{"formula": "SiSe2 (silicon diselenide)", "sg": "No. 14", "case": "wavelength: 280, thickness: 2000, diameter: 50, bias: 3, gap: HSE06, bands: semilocal", "xc": "AMSET (on r²SCAN's bands)", "electron mobility in the photodiode [cm² V⁻¹ s⁻¹]": 50.6, "μ_h (photodiode) [cm² V⁻¹ s⁻¹]": 11.0}